Simulation summary

1. CaPtGa [Pnma]: r2SCAN volume-normalized absorption cross section of a small nanosphere in water (400–700 nm) 22 μm²/μm³, volume-normalized absorption cross section of a small nanosphere in water (700–1350 nm) 7.2 μm²/μm³